Simulation summary

PBE+D3(BJ) run on TiMo2VS8 (P-6m2) finished: cell volume V = 207.8 Å³, number of formula units Z = 1
PET-OMAD-S (machine-learned potential) run on InGa₆AlN₈ (Cm) finished: cell volume V = 376.1 Å³, number of formula units Z = 2, volume per atom = 11.75 Å³
PET-OMat-S (machine-learned potential) run on Ni₃Se₂ (Cmcm) finished: cell volume V (20 atoms) = 280.3 Å³
DFT (r2SCAN) run on HfPdIn (P6̄2c) finished: cell volume V = 342.5 Å³, number of formula units Z = 6
r2SCAN+rVV10 run on Zr(SeO₃)₂ (P2₁/c) finished: cell volume V (18 atoms) = 277.7 Å³
DFT (LDA) run on ordered Ta₀.₅Nb₀.₅N (P3m1) finished: cell volume V = 50.51 Å³, number of atoms in the cell = 4
r2SCANh run on diamond cubic Si (Fd3̄m) finished: cell volume V = 160.9 Å³, number of atoms in the cell = 8
r2SCAN+D3(BJ) run on Nb3Se2 (I4/mmm) finished: cell volume V = 192.6 Å³, number of atoms in the cell = 10